PdS<sub>2</sub> (palladium disulfide) (space group C2/m), at 300 K | r2SCAN+rVV10 | median speed (heat carriers along the worst direction) 1.2 km/s | median lifetime (heat carriers along the worst direction) 35 ps
CaB<sub>2</sub>C<sub>2</sub> (space group I4/mcm), at 600 K | r²SCAN | median speed (heat carriers along the worst direction) 3.6 km/s | median lifetime (heat carriers along the worst direction) 3.5 ps
Cu<sub>2</sub>PO<sub>4</sub> (space group P-1), at 300 K | r²SCAN | median speed (heat carriers along the best direction) 1.7 km/s | median lifetime (heat carriers along the best direction) 1.7 ps
fibrous red phosphorus (P), at 300 K | r2SCAN+rVV10 | median speed (heat carriers along the worst direction) 0.97 km/s | median lifetime (heat carriers along the worst direction) 22 ps
Y<sub>4</sub>N<sub>2</sub>SeS<sub>2</sub> (space group C2/m), at 300 K | r²SCAN | median speed (heat carriers along the best direction) 2.4 km/s | median lifetime (heat carriers along the best direction) 14 ps
CdCl2-type nickel dioxide, at 300 K | r2SCAN+U+rVV10 | median speed (heat carriers along the best direction) 4.6 km/s | median lifetime (heat carriers along the best direction) 28 ps
TbB<sub>3</sub>O<sub>6</sub> (terbium metaborate) (space group Pbcn), at 600 K | r²SCAN | median speed (heat carriers along the best direction) 2.9 km/s | median lifetime (heat carriers along the best direction) 0.65 ps
O3-sodium chromite, at 300 K | r2SCAN+U | median speed (heat carriers along the worst direction) 2.9 km/s | median lifetime (heat carriers along the worst direction) 11 ps
PtS2 (space group R-3m), at 300 K | r2SCAN+rVV10 | median speed (heat carriers along the best direction) 2.8 km/s | median lifetime (heat carriers along the best direction) 76 ps
ordered Sn<sub>0.25</sub>Ge<sub>0.75</sub>S (space group Pm), at 600 K | r2SCAN+rVV10 | median speed (heat carriers along the best direction) 1.7 km/s | median lifetime (heat carriers along the best direction) 3.8 ps